DFT results

monoclinic Ag3Sc(AsO4)2 (space group No. 12), electrons as charge carriers by HSE06 + SOC → S at carrier concentration 1e+18 cm⁻³ and T = 300 K -374 uV/K, S at carrier concentration 1e+19 cm⁻³ and T = 300 K -187 uV/K, S at carrier concentration 1e+20 cm⁻³ and T = 300 K -56 uV/K
monoclinic ordered Cd0.5Zn0.5Te (space group No. 8), electrons as charge carriers by HSE06 + SOC → S at carrier concentration 1e+18 cm⁻³ and T = 300 K -214 uV/K, S at carrier concentration 1e+19 cm⁻³ and T = 300 K -72 uV/K
hexagonal Ba4Ta2O9 (space group No. 176), electrons as charge carriers by HSE06 + SOC → S at carrier concentration 1e+18 cm⁻³ and T = 300 K -592 uV/K, S at carrier concentration 1e+19 cm⁻³ and T = 300 K -396 uV/K, S at carrier concentration 1e+20 cm⁻³ and T = 300 K -210 uV/K, S at carrier concentration 1e+21 cm⁻³ and T = 300 K -54 uV/K
tetragonal Zn5In2S8 (space group No. 119), hole carriers by HSE06 + SOC → S at carrier concentration 1e+18 cm⁻³ and T = 300 K 596 uV/K, S at carrier concentration 1e+19 cm⁻³ and T = 300 K 401 uV/K, S at carrier concentration 1e+20 cm⁻³ and T = 300 K 223 uV/K, S at carrier concentration 1e+21 cm⁻³ and T = 300 K 86 uV/K
grumiplucite (Bi2HgS4), electrons as charge carriers by r²SCAN + SOC (remark: The undoped crystal's own electrons and holes change the coefficient by 10 μV/K or more up to 10¹⁸ per cm³ at 900 K, and the second set's often at heavier doping and lower temperature too. Those values hang on the gap, and on giving electrons and holes the same relaxation time. r2SCAN usually makes a gap too narrow. HSE06 gives these bands a gap of 1.35 eV) → S at carrier concentration 1e+18 cm⁻³ and T = 300 K -367 uV/K, S at carrier concentration 1e+19 cm⁻³ and T = 300 K -182 uV/K, S at carrier concentration 1e+20 cm⁻³ and T = 300 K -67 uV/K
tetragonal BeGeSb2 (space group No. 122), hole carriers by HSE06 + SOC → S at carrier concentration 1e+18 cm⁻³ and T = 300 K 375 uV/K, S at carrier concentration 1e+19 cm⁻³ and T = 300 K 196 uV/K, S at carrier concentration 1e+20 cm⁻³ and T = 300 K 66 uV/K
rhombohedral KBiSe2 (space group No. 166), electrons as charge carriers by HSE06 + SOC → S at carrier concentration 1e+18 cm⁻³ and T = 300 K -350 uV/K, S at carrier concentration 1e+19 cm⁻³ and T = 300 K -168 uV/K, S at carrier concentration 1e+20 cm⁻³ and T = 300 K -58 uV/K
trigonal AgScSe2 (space group No. 164), hole carriers by HSE06 + SOC → S at carrier concentration 1e+18 cm⁻³ and T = 300 K 347 uV/K, S at carrier concentration 1e+19 cm⁻³ and T = 300 K 165 uV/K, S at carrier concentration 1e+20 cm⁻³ and T = 300 K 59 uV/K, S at carrier concentration 1e+21 cm⁻³ and T = 300 K 68 uV/K
CaCu2O4 (space group I41/a), holes by r²SCAN + SOC (remark: The undoped crystal's own electrons and holes change the coefficient by 10 μV/K or more up to 10¹⁸ per cm³ at 600 K and up to 10¹⁹ at 900 K, and the second set's often at heavier doping and lower temperature too. Those values, of which some even have their sign reversed, hang on the gap, and on giving electrons and holes the same relaxation time. r2SCAN usually makes a gap too narrow; The holes are so heavy that they may hop rather than move in bands, which the calculation assumes) → S at carrier concentration 1e+18 cm⁻³ and T = 300 K 804 uV/K, S at carrier concentration 1e+19 cm⁻³ and T = 300 K 606 uV/K, S at carrier concentration 1e+20 cm⁻³ and T = 300 K 407 uV/K, S at carrier concentration 1e+21 cm⁻³ and T = 300 K 207 uV/K
monoclinic PtSeO3 (space group No. 11), hole carriers by HSE06 + SOC → S at carrier concentration 1e+18 cm⁻³ and T = 300 K 664 uV/K, S at carrier concentration 1e+19 cm⁻³ and T = 300 K 466 uV/K, S at carrier concentration 1e+20 cm⁻³ and T = 300 K 275 uV/K, S at carrier concentration 1e+21 cm⁻³ and T = 300 K 122 uV/K
tetragonal CaSeO4 (space group No. 88), electrons as charge carriers by r²SCAN + SOC → S at carrier concentration 1e+18 cm⁻³ and T = 300 K -418 uV/K, S at carrier concentration 1e+19 cm⁻³ and T = 300 K -226 uV/K, S at carrier concentration 1e+20 cm⁻³ and T = 300 K -77 uV/K
Y4N2SeS2 (space group C2/m), holes by HSE06 + SOC → S at carrier concentration 1e+18 cm⁻³ and T = 300 K 481 uV/K, S at carrier concentration 1e+19 cm⁻³ and T = 300 K 286 uV/K, S at carrier concentration 1e+20 cm⁻³ and T = 300 K 119 uV/K, S at carrier concentration 1e+21 cm⁻³ and T = 300 K 27 uV/K
orthorhombic ordered Sr0.75Ca0.25Te (space group No. 65), hole carriers by r²SCAN + SOC → S at carrier concentration 1e+18 cm⁻³ and T = 300 K 460 uV/K, S at carrier concentration 1e+19 cm⁻³ and T = 300 K 266 uV/K, S at carrier concentration 1e+20 cm⁻³ and T = 300 K 102 uV/K, S at carrier concentration 1e+21 cm⁻³ and T = 300 K 28 uV/K
barytocalcite BaCa(CO3)2, electrons as charge carriers by HSE06 + SOC → S at carrier concentration 1e+18 cm⁻³ and T = 300 K -629 uV/K, S at carrier concentration 1e+19 cm⁻³ and T = 300 K -431 uV/K, S at carrier concentration 1e+20 cm⁻³ and T = 300 K -238 uV/K, S at carrier concentration 1e+21 cm⁻³ and T = 300 K -77 uV/K
CdZnSe2 (space group P-4m2), holes by HSE06 + SOC → S at carrier concentration 1e+18 cm⁻³ and T = 300 K 432 uV/K, S at carrier concentration 1e+19 cm⁻³ and T = 300 K 254 uV/K, S at carrier concentration 1e+20 cm⁻³ and T = 300 K 130 uV/K, S at carrier concentration 1e+21 cm⁻³ and T = 300 K 41 uV/K
monoclinic ZrTe5 (space group No. 8), hole carriers by HSE06 + SOC → S at carrier concentration 1e+18 cm⁻³ and T = 300 K 418 uV/K, S at carrier concentration 1e+19 cm⁻³ and T = 300 K 236 uV/K, S at carrier concentration 1e+20 cm⁻³ and T = 300 K 87 uV/K, S at carrier concentration 1e+21 cm⁻³ and T = 300 K 23 uV/K
monoclinic Nb2O3 (space group No. 15), hole carriers by HSE06 + SOC → S at carrier concentration 1e+18 cm⁻³ and T = 300 K 1 uV/K, S at carrier concentration 1e+19 cm⁻³ and T = 300 K 1 uV/K, S at carrier concentration 1e+20 cm⁻³ and T = 300 K 1 uV/K, S at carrier concentration 1e+21 cm⁻³ and T = 300 K -1 uV/K
Ca2BiO2(AsO4) (space group Cmc21), holes by r²SCAN + SOC (remark: The holes are so heavy that they may hop rather than move in bands, which the calculation assumes) → S at carrier concentration 1e+18 cm⁻³ and T = 300 K 743 uV/K, S at carrier concentration 1e+19 cm⁻³ and T = 300 K 545 uV/K, S at carrier concentration 1e+20 cm⁻³ and T = 300 K 347 uV/K, S at carrier concentration 1e+21 cm⁻³ and T = 300 K 156 uV/K
La2ScTaO7 (space group Imma), electrons by HSE06 + SOC → S at carrier concentration 1e+18 cm⁻³ and T = 300 K -605 uV/K, S at carrier concentration 1e+19 cm⁻³ and T = 300 K -408 uV/K, S at carrier concentration 1e+20 cm⁻³ and T = 300 K -225 uV/K, S at carrier concentration 1e+21 cm⁻³ and T = 300 K -62 uV/K
monoclinic Li2In2GeS6 (space group No. 9), electrons as charge carriers by HSE06 + SOC → S at carrier concentration 1e+18 cm⁻³ and T = 300 K -387 uV/K, S at carrier concentration 1e+19 cm⁻³ and T = 300 K -198 uV/K, S at carrier concentration 1e+20 cm⁻³ and T = 300 K -63 uV/K
La3SbO7 (space group Cmcm), electrons by HSE06 + SOC → S at carrier concentration 1e+18 cm⁻³ and T = 300 K -422 uV/K, S at carrier concentration 1e+19 cm⁻³ and T = 300 K -230 uV/K, S at carrier concentration 1e+20 cm⁻³ and T = 300 K -78 uV/K
orthorhombic CaPt3O6 (space group No. 65), hole carriers by r²SCAN + SOC (remark: The undoped crystal's own electrons and holes change the coefficient by 10 μV/K or more up to 10¹⁸ per cm³ at 300 K, up to 10²⁰ at 600 K and up to 10²⁰ at 900 K, and the second set's often at heavier doping and lower temperature too. Those values hang on the gap, and on giving electrons and holes the same relaxation time. r2SCAN usually makes a gap too narrow. HSE06 gives these bands a gap of 1.02 eV) → S at carrier concentration 1e+18 cm⁻³ and T = 300 K 460 uV/K, S at carrier concentration 1e+19 cm⁻³ and T = 300 K 478 uV/K, S at carrier concentration 1e+20 cm⁻³ and T = 300 K 285 uV/K, S at carrier concentration 1e+21 cm⁻³ and T = 300 K 73 uV/K
NASICON NaTi2(PO4)3, electrons as charge carriers by r²SCAN + SOC (remark: The electrons are so heavy that they may hop rather than move in bands, which the calculation assumes) → S at carrier concentration 1e+18 cm⁻³ and T = 300 K -763 uV/K, S at carrier concentration 1e+19 cm⁻³ and T = 300 K -565 uV/K, S at carrier concentration 1e+20 cm⁻³ and T = 300 K -366 uV/K, S at carrier concentration 1e+21 cm⁻³ and T = 300 K -170 uV/K
Zn2SiO4-III, electrons as charge carriers by r²SCAN + SOC → S at carrier concentration 1e+18 cm⁻³ and T = 300 K -368 uV/K, S at carrier concentration 1e+19 cm⁻³ and T = 300 K -181 uV/K, S at carrier concentration 1e+20 cm⁻³ and T = 300 K -53 uV/K
anti-K2NiF4-type Ca4Bi2O, electrons as charge carriers by r²SCAN + SOC (remark: The undoped crystal's own electrons and holes change the coefficient by 10 μV/K or more up to 10¹⁸ per cm³ at 900 K, and the second set's often at heavier doping and lower temperature too. Those values hang on the gap, and on giving electrons and holes the same relaxation time. r2SCAN usually makes a gap too narrow. HSE06 gives these bands a gap of 0.87 eV) → S at carrier concentration 1e+18 cm⁻³ and T = 300 K -342 uV/K, S at carrier concentration 1e+19 cm⁻³ and T = 300 K -160 uV/K, S at carrier concentration 1e+20 cm⁻³ and T = 300 K -53 uV/K
TmAuSn (space group F-43m), electrons by HSE06 hybrid DFT → S at carrier concentration 1e+18 cm⁻³ and T = 300 K -199 uV/K, S at carrier concentration 1e+19 cm⁻³ and T = 300 K -311 uV/K, S at carrier concentration 1e+20 cm⁻³ and T = 300 K -135 uV/K, S at carrier concentration 1e+21 cm⁻³ and T = 300 K -31 uV/K
dolomite-type SrSn(BO3)2 (space group No. 148), electrons as charge carriers by HSE06 + SOC → S at carrier concentration 1e+18 cm⁻³ and T = 300 K -441 uV/K, S at carrier concentration 1e+19 cm⁻³ and T = 300 K -248 uV/K, S at carrier concentration 1e+20 cm⁻³ and T = 300 K -90 uV/K, S at carrier concentration 1e+21 cm⁻³ and T = 300 K -28 uV/K
monoclinic CuGaSeS (space group No. 9), electrons as charge carriers by r²SCAN + SOC → S at carrier concentration 1e+18 cm⁻³ and T = 300 K -239 uV/K, S at carrier concentration 1e+19 cm⁻³ and T = 300 K -86 uV/K, S at carrier concentration 1e+20 cm⁻³ and T = 300 K -25 uV/K
MgCd2S3 (space group Cmc21), holes by HSE06 + SOC → S at carrier concentration 1e+18 cm⁻³ and T = 300 K 595 uV/K, S at carrier concentration 1e+19 cm⁻³ and T = 300 K 398 uV/K, S at carrier concentration 1e+20 cm⁻³ and T = 300 K 214 uV/K, S at carrier concentration 1e+21 cm⁻³ and T = 300 K 83 uV/K
trigonal ordered ZnTe0.5Se0.5 (space group No. 156), electrons as charge carriers by HSE06 + SOC → S at carrier concentration 1e+18 cm⁻³ and T = 300 K -249 uV/K, S at carrier concentration 1e+19 cm⁻³ and T = 300 K -91 uV/K, S at carrier concentration 1e+20 cm⁻³ and T = 300 K -25 uV/K
tetragonal ZnNi(CN)4 (space group No. 132), hole carriers by HSE06 + SOC (remark: The holes are so heavy that they may hop rather than move in bands, which the calculation assumes) → S at carrier concentration 1e+18 cm⁻³ and T = 300 K 810 uV/K, S at carrier concentration 1e+19 cm⁻³ and T = 300 K 611 uV/K, S at carrier concentration 1e+20 cm⁻³ and T = 300 K 412 uV/K, S at carrier concentration 1e+21 cm⁻³ and T = 300 K 209 uV/K
monoclinic Na2BeF4 (space group No. 14), electrons as charge carriers by r²SCAN + SOC → S at carrier concentration 1e+18 cm⁻³ and T = 300 K -433 uV/K, S at carrier concentration 1e+19 cm⁻³ and T = 300 K -240 uV/K, S at carrier concentration 1e+20 cm⁻³ and T = 300 K -83 uV/K